Calculated properties

La3 Se6 Y1 [P2$_1$/c], V$_{Se}$ defect, 4e Wyckoff site, (x, y, z) = (0.26, 0.68, 0.08) | r²SCAN+rVV10 with HSE06 band edges | ZPL position for hole capture by a center of charge +1: 1.65 eV | d$_{FC}$ (hole capture, initial charge state +1): 0.57 eV | mean energy of the phonons coupled to hole capture by a centre of charge +1: 16 meV | classical hole capture barrier from the configuration coordinate diagram (initial charge +1): 0.50 eV | emission peak energy for radiative hole capture in charge state +1: 1.08 eV | photoluminescence linewidth at 300 K for recombination of a valence-band hole with the defect in charge state +1: 0.41 eV
magnesite (MgCO$_3$), N$_{O}$ defect | r²SCAN with HSE06 band edges (remark: further charges may be stable) | ZPL of the conduction-band-to-defect transition (initial charge state 0): 3.58 eV | E$_{rel}$ (e⁻ capture at q = 0): 1.38 eV | mean phonon energy ħω for electron capture at q = 0: 112 meV | lower limit of the Huang-Rhys parameter for electron capture at q = 0: 12.4 | classical nonradiative multiphonon (NMP) barrier for electron capture in charge state 0: 0.88 eV | luminescence band maximum for radiative capture of an electron by the defect with charge 0: 2.20 eV
O12 W1 Y6 [R$\bar{3}$], Cr$_{W}$ defect | r²SCAN with HSE06 band edges (remark: further charges may be stable) | ZPL of the conduction-band-to-defect transition (initial charge state -1): 2.43 eV | E$_{rel}$ (e⁻ capture at q = -1): 0.77 eV | mean phonon energy ħω for electron capture at q = -1: 72 meV | luminescence band maximum for radiative capture of an electron by the defect with charge -1: 1.66 eV
LiSi2N3 [Cmc21], Li on Si's site | r²SCAN with HSE06 band edges | ZPL of the conduction-band-to-defect transition (initial charge state -2): 3.15 eV | E$_{rel}$ (e⁻ capture at q = -2): 0.91 eV | mean phonon energy ħω for electron capture at q = -2: 86 meV | lower limit of the Huang-Rhys parameter for electron capture at q = -2: 10.5 | classical nonradiative multiphonon (NMP) barrier for electron capture in charge state -2: 1.39 eV | luminescence band maximum for radiative capture of an electron by the defect with charge -2: 2.25 eV
Cu2 O1 [Pn$\bar{3}$m], F$_{O}$ defect | DFT-HSE06 | ZPL of the conduction-band-to-defect transition (initial charge state 0): 1.27 eV | E$_{rel}$ (e⁻ capture at q = 0): 0.13 eV | mean phonon energy ħω for electron capture at q = 0: 34 meV | lower limit of the Huang-Rhys parameter for electron capture at q = 0: 3.7 | classical nonradiative multiphonon (NMP) barrier for electron capture in charge state 0: 2.62 eV | luminescence band maximum for radiative capture of an electron by the defect with charge 0: 1.15 eV
Li2 O7 W2 [P$\bar{1}$], V$_{Li}$ defect, Wyckoff 2i, at 0.31 0.24 0.4 in direct coordinates | r²SCAN with HSE06 band edges | ZPL of the conduction-band-to-defect transition (initial charge state 0): 3.73 eV | E$_{rel}$ (e⁻ capture at q = 0): 1.25 eV | mean phonon energy ħω for electron capture at q = 0: 60 meV | lower limit of the Huang-Rhys parameter for electron capture at q = 0: 20.7 | classical nonradiative multiphonon (NMP) barrier for electron capture in charge state 0: 1.23 eV | luminescence band maximum for radiative capture of an electron by the defect with charge 0: 2.48 eV
ScAl3N4 [Cm], N vacancy, site 2a at 0.3 0 0.29 | r²SCAN with HSE06 band edges (remark: further charges may be stable) | ZPL of the conduction-band-to-defect transition (initial charge state +2): 3.10 eV | E$_{rel}$ (e⁻ capture at q = +2): 0.73 eV | mean phonon energy ħω for electron capture at q = +2: 61 meV | lower limit of the Huang-Rhys parameter for electron capture at q = +2: 11.9 | classical nonradiative multiphonon (NMP) barrier for electron capture in charge state +2: 1.90 eV | luminescence band maximum for radiative capture of an electron by the defect with charge +2: 2.36 eV
ordered Hf$_{0.5}$Ti$_{0.5}$O$_2$ [P2/c], Cr$_{Hf}$ defect | r²SCAN with HSE06 band edges (remark: further charges may be stable) | ZPL of the conduction-band-to-defect transition (initial charge state 0): 3.02 eV | E$_{rel}$ (e⁻ capture at q = 0): 1.05 eV | mean phonon energy ħω for electron capture at q = 0: 73 meV | lower limit of the Huang-Rhys parameter for electron capture at q = 0: 14.3 | classical nonradiative multiphonon (NMP) barrier for electron capture in charge state 0: 0.93 eV | luminescence band maximum for radiative capture of an electron by the defect with charge 0: 1.97 eV